Simulation summary

Crystal & Symmetry & Method & Result \\
\hline
PdNi6In3Sn2 & P-3m1 & r2SCAN & unit cell volume (12 atoms) 178.2 Å³; volume per atom 14.85 Å³ \\
Ta2W2C3N & Fmm2 & PBE & unit cell volume 349.6 Å³; number of formula units Z 4 \\
Th2N2Te & I4/mmm & HSE06 & cell volume V (Z = 2) 219.3 Å³ \\
cadmium monoxide & Fm-3m & SevenNet-l3i5 (machine-learned potential) & volume of the conventional unit cell (8 atoms) 109.7 Å³; volume per atom 13.71 Å³ \\
RhPtGe2 & Pmn21 & r2SCAN & conventional cell volume 125.8 Å³; number of atoms in the cell 8; volume per atom 15.72 Å³ \\
CClSb & I4mm & MACE-MPA-0+D3(BJ) (machine-learned potential) & cell volume (6 atoms) 230.0 Å³ \\
pyrite platinum diphosphide & - & MACE-MPA-0 (machine-learned potential) & unit cell volume 191.3 Å³; number of formula units Z 4 \\
Rb2TiBr2Cl4 & I4/mmm & vdW-DF & conventional cell volume (Z = 2) 575.8 Å³ \\
NiZrO3 & R-3 & PBEsol & cell volume V (hexagonal axes) 333.1 Å³; number of atoms in the cell 30 \\
Sc2InS & P63/mmc & r2SCAN & cell volume 167.5 Å³; number of formula units Z 2 \\
carborundum & Pnnm & PBEsol & unit cell volume (8 atoms) 86.82 Å³ \\
Ta48ReSi15 & P1 & r2SCAN & conventional cell volume (64 atoms) 1080 Å³ \\